r2SCAN run on Ag2InBSe4 (I-4) finished: average longitudinal optical (LO) phonon energy = 22 meV
r2SCAN+rVV10 and r2SCAN run on monoclinic Cs3BAs2 (C2/c) finished: average longitudinal optical (LO) phonon energy = 14 meV